DFT results

| compound | symmetry | method | remark | GaSb–InSb mixing energy (F-43m endmembers as reference) [meV per atom] |
|---|---|---|---|---|
| InGa3Sb4 | P-43m, cubic | PBEsol+D3 | doubtful: it includes the strain energy of another functional's geometry | 8.775 |